Calculated properties

GGA-PBEsol predicts that Hf3Si3N8 (Pm) has a cell volume of 186.0 Å³ and a number of formula units Z of 1.

r²SCAN+rVV10 gives Sc₄Tl₂O₇ (C2/m) a cell volume of 363.0 Å³, a number of atoms in the cell of 26 and a volume per atom of 13.96 Å³.

r²SCAN gives TiAg₂K₂Se₄ (C222) a cell volume (Z = 2) of 503.7 Å³.

GGA-PBE predicts that cubic BiRb₃ has a cell volume of 764.9 Å³ and a number of atoms in the cell of 16.

SevenNet-0 (machine-learned potential) gives AlYO3 (P3m1) a cell volume of 64.23 Å³, a number of atoms in the cell of 5 and a volume per atom of 12.85 Å³.

GGA-PBEsol predicts that ScCaSeS (R3m) has a cell volume (hexagonal axes, 12 atoms) of 247.6 Å³.

optB88-vdW predicts that CdHgTe2 (P-4m2) has a cell volume (4 atoms) of 148.2 Å³ and a volume per atom of 37.04 Å³.

GGA-PBE predicts that BaHfZn2 (P4/mmm) has a cell volume of 95.51 Å³ and a number of formula units Z of 1.